Simulation summary

ScZr2 [Cmcm] by isotropic Eliashberg theory in r²SCAN => isotropic Eliashberg T_c 0.5 K
V3B7 [P6/m], spin-orbit: if heavy by isotropic Eliashberg theory in r²SCAN => isotropic Eliashberg T_c 0.0 K